DFT results

* Ca₂Pt₂P (C2/c): DFT-r2SCAN average Bader volume per Ca atom 13.3 Å³, average Bader volume per Pt atom 25.6 Å³, average Bader volume per P atom 22.0 Å³
* L12 triiron aluminide: r2SCAN + spin-orbit coupling spin magnetization μ₀M 1.73 T [lab value: Fe3Al (Fm-3m): saturation magnetisation = 1.1 T (293 K)]
* Ag₂CdPbS₂Se₂ (Fmm2), [100]–[010] shear strain: +3.6%: DFT-r2SCAN minimum optical phonon frequency ω_min at the Γ point (imaginary modes negative) 26.47 cm-1
* Sr₂Al₂O₅ (Ima2), O self-interstitial: r2SCAN with HSE06 band edges (remark: further charges may be stable) (-2/-1) thermodynamic transition level above the valence band edge 1.58 eV, (-2/-1) thermodynamic transition level below the conduction band edge 2.99 eV
* Na₂YAgBr₆ (R3): DFT (LDA) V/N 28.3 Å³/atom
* Cs₂TiBr₄F₂ (C2/m): r2SCAN+rVV10 V/N 29.2 Å³/atom
* In2Se2S (I41md), S on In's site: r2SCAN+rVV10 with HSE06 band edges (remark: From another starting structure this defect rearranged the whole cell, so a lower form exists, its energies are upper limits, and its levels may be wrong) (0/+1) thermodynamic transition level above the valence band edge 0.55 eV, donor ionization energy (0/+1) 1.80 eV, acceptor ionization energy (-1/0) 0.99 eV, (-1/0) thermodynamic transition level below the conduction band edge 1.36 eV
* GaZrMoO₆ (P4₂nm): r2SCAN+U Ga-projected ⟨ω_ph⟩ 214 cm-1, Zr-projected ⟨ω_ph⟩ 203 cm-1, Mo-projected ⟨ω_ph⟩ 251 cm-1, O-projected ⟨ω_ph⟩ 443 cm-1